DFT results

## ordered Ba0.25Sr0.75Te in No. 221
r2SCAN+rVV10 results
gap slope with pressure: -69.5 meV/GPa
calculated gap slope with log volume: 2.46 eV
calculated least direct gap slope with log volume: 2.46 eV
hydrostatic bulk modulus: 35.4 GPa

## gadolinium copper oxide (Gd3CuO6) in No. 2
DFT-HSE06 results
calculated band gap: 2.17 eV

## cubic calcium difluoride, V_Ca-V_F complex
DFT-HSE06 results
binding energy (positive if they attract) (v_Ca(-1) + v_F(+1) → v_Ca–v_F(0)): 1.00 eV
binding energy (positive if they attract) (v_Ca(-2) + v_F(+1) → v_Ca–v_F(-1)): 1.37 eV
binding energy (positive if they attract) (v_Ca(-2) + v_F(0) → v_Ca–v_F(-2)): 0.07 eV

## ZrNbPd in P4/nmm
DFT-r2SCAN results
remark: metallic, and in good metals electrons carry most of the heat
bulk over shear modulus: 2.87
longitudinal sound speed: 4.94 km/s
transverse sound speed: 2.41 km/s
mean sound speed: 2.71 km/s
Debye temperature: 305 K
minimum lattice thermal conductivity: 0.78 W/(m K)